DFT results

crystal & space group & method & result \\
\hline
Hg4SSe2Te & R3m & r2SCAN+SOC & unit-cell volume (hexagonal axes) 713.9 Å³; number of formula units Z 3 \\
In5Sb3As2 & C2 & HSE & unit-cell volume 644.0 Å³; number of formula units Z 2; volume per atom 32.20 Å³ \\
aluminium orthophosphate & P42/mmc & r²SCAN & unit-cell volume 210.4 Å³; number of formula units Z 2 \\
Co9Cu5 & Amm2 & SevenNet-0 (machine-learned potential) & unit-cell volume 312.8 Å³; number of atoms in the cell 28 \\
Fe2B & I4/mcm & GGA-PBEsol & unit-cell volume (Z = 4) 103.3 Å³ \\
CaLaGa2 & P4/mmm & r²SCAN & unit-cell volume 102.2 Å³; number of formula units Z 1 \\
Cs2GeCl5I & I4mm & GGA-PBEsol & unit-cell volume 573.9 Å³; number of formula units Z 2; volume per atom 31.88 Å³ \\
Ca4H3F5 & P-43m & HSE & unit-cell volume 162.8 Å³; number of atoms in the cell 12 \\
Ni3Ga2Sn2 & Cm & GGA-PBE & unit-cell volume 230.7 Å³; number of atoms in the cell 14; volume per atom 16.48 Å³ \\
CaZnC2O6 & R-3 & PET-MAD-S 1.6 (machine-learned potential) & unit-cell volume (hexagonal axes, 30 atoms) 321.1 Å³ \\
YRhGa & Pnma & r²SCAN & unit-cell volume (12 atoms) 226.0 Å³ \\
MgInGaO4 & R3m & r²SCAN & unit-cell volume (hexagonal axes, Z = 3) 243.8 Å³ \\
TiVNiSi3 & Amm2 & GGA-PBEsol & unit-cell volume (Z = 2) 151.9 Å³ \\
disilver selenide & I4/mmm & r²SCAN & unit-cell volume (Z = 2) 130.5 Å³ \\
CsCl-type MgAg & - & vdW-DF-C09 & unit-cell volume 35.54 Å³; number of atoms in the cell 2 \\
CsNaS & P4/nmm & HSE & unit-cell volume (6 atoms) 182.7 Å³ \\
LuMn2O6 & P-31m & HSE & unit-cell volume (Z = 1) 98.27 Å³ \\
W3Co2Al & P4/mmm & r²SCAN & unit-cell volume (6 atoms) 84.06 Å³ \\
layered perovskite SRO214 & I4/mmm & r²SCAN & unit-cell volume (Z = 2) 192.1 Å³; volume per atom 13.72 Å³ \\
Cu2ZnGa2Se5 & Cm & DFT-LDA & unit-cell volume (20 atoms) 421.9 Å³ \\
α-Sn & Fd-3m & GFN1-xTB (tight binding) & unit-cell volume (8 atoms) 275.4 Å³ \\
CaMgCu & P4/nmm & r²SCAN & unit-cell volume 138.4 Å³; number of formula units Z 2 \\
Ti3BiTe & P21/m & r²SCAN & unit-cell volume (Z = 2) 217.3 Å³ \\
SnHg5SeTe5 & Pm & GGA-PBEsol & unit-cell volume 324.4 Å³; number of formula units Z 1; volume per atom 27.03 Å³ \\